DFT results

* LiHg3 (P63/mmc): r²SCAN EFG tensor eigenvalue Vzz for Li -0.02 ×10²¹ V/m²
* Pt3PdTh4 (Pmm2): r²SCAN EFG tensor eigenvalue Vzz for Pd 8.83 ×10²¹ V/m², asymmetry parameter of the electric field gradient at Pd 0.80, Pd quadrupolar coupling magnitude 141 MHz, highest-frequency Pd NQR line 38.5 MHz
* CaSbO2I (P21/m): r²SCAN EFG tensor eigenvalue Vzz for Ca -2.83 ×10²¹ V/m², asymmetry parameter of the electric field gradient at Ca 0.27, Ca quadrupolar coupling magnitude 2.79 MHz, highest-frequency Ca NQR line 0.594 MHz, EFG tensor eigenvalue Vzz for Sb -32.5 ×10²¹ V/m², asymmetry parameter of the electric field gradient at Sb 0.60
* TaHfLaN3 (P21/m): r²SCAN EFG tensor eigenvalue Vzz for La -9.54 ×10²¹ V/m², asymmetry parameter of the electric field gradient at La 0.54, La quadrupolar coupling magnitude 47.5 MHz, highest-frequency La NQR line 9.87 MHz, EFG tensor eigenvalue Vzz for Hf -9.64 ×10²¹ V/m², asymmetry parameter of the electric field gradient at Hf 0.66
* CoFe3 (I4/mmm): r²SCAN EFG tensor eigenvalue Vzz for Co 0.76 ×10²¹ V/m², asymmetry parameter of the electric field gradient at Co 0.00, Co quadrupolar coupling magnitude 7.70 MHz, highest-frequency Co NQR line 1.65 MHz
* In2Ag2La2Ba (R-3m): r²SCAN EFG tensor eigenvalue Vzz for Ba 1.06 ×10²¹ V/m², asymmetry parameter of the electric field gradient at Ba 0.00, Ba quadrupolar coupling magnitude 6.02 MHz, highest-frequency Ba NQR line 3.01 MHz, EFG tensor eigenvalue Vzz for La 6.48 ×10²¹ V/m², asymmetry parameter of the electric field gradient at La 0.00
* Pt2AgS4 (Fd-3m): r²SCAN EFG tensor eigenvalue Vzz for Ag 0.00 ×10²¹ V/m², EFG tensor eigenvalue Vzz for S -3.26 ×10²¹ V/m², asymmetry parameter of the electric field gradient at S 0.00, S quadrupolar coupling magnitude 5.48 MHz, highest-frequency S NQR line 2.74 MHz
* Na4U3TiN8 (C2): r²SCAN EFG tensor eigenvalue Vzz for Ti 3.58 ×10²¹ V/m², asymmetry parameter of the electric field gradient at Ti 0.69, Ti quadrupolar coupling magnitude 21.4 MHz, highest-frequency Ti NQR line 4.34 MHz
* Ti4CoBi2 (I4/mcm): r²SCAN EFG tensor eigenvalue Vzz for Ti 2.84 ×10²¹ V/m², asymmetry parameter of the electric field gradient at Ti 0.57, Ti quadrupolar coupling magnitude 16.9 MHz, highest-frequency Ti NQR line 3.51 MHz, EFG tensor eigenvalue Vzz for Co 1.80 ×10²¹ V/m², asymmetry parameter of the electric field gradient at Co 0.02
* WCoMg2O6 (P21/c): r2SCAN+U EFG tensor eigenvalue Vzz for Mg -1.81 ×10²¹ V/m², asymmetry parameter of the electric field gradient at Mg 0.48, Mg quadrupolar coupling magnitude 8.72 MHz, highest-frequency Mg NQR line 2.51 MHz, EFG tensor eigenvalue Vzz for Co 8.75 ×10²¹ V/m², asymmetry parameter of the electric field gradient at Co 0.74
* Rh4Mg3Si (I4/mmm): r²SCAN EFG tensor eigenvalue Vzz for Rh -0.71 ×10²¹ V/m², asymmetry parameter of the electric field gradient at Rh 0.74, EFG tensor eigenvalue Vzz for Si 0.22 ×10²¹ V/m², asymmetry parameter of the electric field gradient at Si 0.00
* RhYLa2O6 (P21/c): r²SCAN EFG tensor eigenvalue Vzz for Rh 1.64 ×10²¹ V/m², asymmetry parameter of the electric field gradient at Rh 0.82
* GdRbTe2 (R-3m): r2SCAN+rVV10 EFG tensor eigenvalue Vzz for Rb -3.30 ×10²¹ V/m², asymmetry parameter of the electric field gradient at Rb 0.00, Rb quadrupolar coupling magnitude 10.7 MHz, highest-frequency Rb NQR line 5.33 MHz, EFG tensor eigenvalue Vzz for Gd 0.86 ×10²¹ V/m², asymmetry parameter of the electric field gradient at Gd 0.08
* WK2Cl2F4 (C2/m): r2SCAN+U EFG tensor eigenvalue Vzz for Cl 12.5 ×10²¹ V/m², asymmetry parameter of the electric field gradient at Cl 0.04, Cl quadrupolar coupling magnitude 24.6 MHz, highest-frequency Cl NQR line 12.3 MHz, EFG tensor eigenvalue Vzz for F 8.00 ×10²¹ V/m², asymmetry parameter of the electric field gradient at F 0.65
* Pt3La2P (Fmmm): r²SCAN EFG tensor eigenvalue Vzz for P -3.63 ×10²¹ V/m², asymmetry parameter of the electric field gradient at P 0.00
* InCu3Y4 (R-3m): r²SCAN EFG tensor eigenvalue Vzz for In -3.29 ×10²¹ V/m², asymmetry parameter of the electric field gradient at In 0.00, In quadrupolar coupling magnitude 61.4 MHz, highest-frequency In NQR line 10.2 MHz
* NiCu (Cmmm): r²SCAN EFG tensor eigenvalue Vzz for Ni -5.00 ×10²¹ V/m², asymmetry parameter of the electric field gradient at Ni 0.22, Ni quadrupolar coupling magnitude 19.6 MHz, highest-frequency Ni NQR line 9.87 MHz, EFG tensor eigenvalue Vzz for Cu 0.39 ×10²¹ V/m², asymmetry parameter of the electric field gradient at Cu 0.05
* In2Pt2La (I4/mmm): r²SCAN EFG tensor eigenvalue Vzz for La 15.6 ×10²¹ V/m², asymmetry parameter of the electric field gradient at La 0.00, La quadrupolar coupling magnitude 77.7 MHz, highest-frequency La NQR line 16.6 MHz, EFG tensor eigenvalue Vzz for In -4.66 ×10²¹ V/m², asymmetry parameter of the electric field gradient at In 0.00
* CdTl2SiTe4 (I-42m): r2SCAN+rVV10 EFG tensor eigenvalue Vzz for Te 38.0 ×10²¹ V/m², asymmetry parameter of the electric field gradient at Te 0.44
* MgSr8Ba2 (C2/m): r²SCAN EFG tensor eigenvalue Vzz for Ba -3.85 ×10²¹ V/m², asymmetry parameter of the electric field gradient at Ba 0.13, Ba quadrupolar coupling magnitude 22.0 MHz, highest-frequency Ba NQR line 11.0 MHz, EFG tensor eigenvalue Vzz for Mg -0.36 ×10²¹ V/m², asymmetry parameter of the electric field gradient at Mg 0.75
* BaSr2Ge3S9 (P-1): r2SCAN+rVV10 EFG tensor eigenvalue Vzz for Ba 8.49 ×10²¹ V/m², asymmetry parameter of the electric field gradient at Ba 0.81, Ba quadrupolar coupling magnitude 48.4 MHz, highest-frequency Ba NQR line 26.8 MHz
* Mg5InBi4 (C2/m): r2SCAN+rVV10 EFG tensor eigenvalue Vzz for In 15.0 ×10²¹ V/m², asymmetry parameter of the electric field gradient at In 0.08, In quadrupolar coupling magnitude 281 MHz, highest-frequency In NQR line 46.7 MHz
* AuPdRb5O2 (P4/mmm): r2SCAN+rVV10 EFG tensor eigenvalue Vzz for O 6.40 ×10²¹ V/m², asymmetry parameter of the electric field gradient at O 0.00, O quadrupolar coupling magnitude 3.96 MHz, highest-frequency O NQR line 1.19 MHz
* Zn2RhSr (Cmcm): r²SCAN EFG tensor eigenvalue Vzz for Sr 7.21 ×10²¹ V/m², asymmetry parameter of the electric field gradient at Sr 0.90, Sr quadrupolar coupling magnitude 53.2 MHz, highest-frequency Sr NQR line 8.26 MHz, EFG tensor eigenvalue Vzz for Rh 2.58 ×10²¹ V/m², asymmetry parameter of the electric field gradient at Rh 0.36
* Bi3Ba8PI4 (R-3m): r2SCAN+rVV10 EFG tensor eigenvalue Vzz for Bi 11.1 ×10²¹ V/m², asymmetry parameter of the electric field gradient at Bi 0.46, Bi quadrupolar coupling magnitude 114 MHz, highest-frequency Bi NQR line 18.6 MHz, EFG tensor eigenvalue Vzz for P 1.30 ×10²¹ V/m², asymmetry parameter of the electric field gradient at P 0.00
* C22H14BrN3 (Cc): r2SCAN+rVV10 EFG tensor eigenvalue Vzz for Br 73.3 ×10²¹ V/m², asymmetry parameter of the electric field gradient at Br 0.10, Br quadrupolar coupling magnitude 547 MHz, highest-frequency Br NQR line 274 MHz
* RbTlGeSeS2 (C2/m): r2SCAN+rVV10 EFG tensor eigenvalue Vzz for Ge 6.84 ×10²¹ V/m², asymmetry parameter of the electric field gradient at Ge 0.94, Ge quadrupolar coupling magnitude 32.4 MHz, highest-frequency Ge NQR line 4.99 MHz, EFG tensor eigenvalue Vzz for Se 34.1 ×10²¹ V/m², asymmetry parameter of the electric field gradient at Se 0.11
* NaCa2Al4(CO3)4(OH)8Cl (P4/nmm): r2SCAN+rVV10 EFG tensor eigenvalue Vzz for C 2.88 ×10²¹ V/m², asymmetry parameter of the electric field gradient at C 0.38, EFG tensor eigenvalue Vzz for Cl 1.35 ×10²¹ V/m², asymmetry parameter of the electric field gradient at Cl 0.00, Cl quadrupolar coupling magnitude 2.68 MHz, highest-frequency Cl NQR line 1.34 MHz
* In4AuPd3Ba2 (P-4m2): r²SCAN EFG tensor eigenvalue Vzz for Ba 0.67 ×10²¹ V/m², Ba quadrupolar coupling magnitude 3.81 MHz, highest-frequency Ba NQR line 1.92 MHz
* Mo2ScYC3 (Cm): r²SCAN EFG tensor eigenvalue Vzz for Y -7.65 ×10²¹ V/m², asymmetry parameter of the electric field gradient at Y 0.08, EFG tensor eigenvalue Vzz for Sc -3.03 ×10²¹ V/m², asymmetry parameter of the electric field gradient at Sc 0.47, Sc quadrupolar coupling magnitude 16.1 MHz, highest-frequency Sc NQR line 3.38 MHz
* C13H13BrO3S (P-1): r2SCAN+rVV10 EFG tensor eigenvalue Vzz for S -26.6 ×10²¹ V/m², asymmetry parameter of the electric field gradient at S 0.66, S quadrupolar coupling magnitude 44.6 MHz, highest-frequency S NQR line 23.9 MHz, EFG tensor eigenvalue Vzz for Br 73.6 ×10²¹ V/m², asymmetry parameter of the electric field gradient at Br 0.09
* Tm2Cu2In (P4/mbm): r²SCAN EFG tensor eigenvalue Vzz for Cu 4.02 ×10²¹ V/m², asymmetry parameter of the electric field gradient at Cu 0.93, Cu quadrupolar coupling magnitude 21.4 MHz, highest-frequency Cu NQR line 12.1 MHz, EFG tensor eigenvalue Vzz for In 9.92 ×10²¹ V/m², asymmetry parameter of the electric field gradient at In 0.00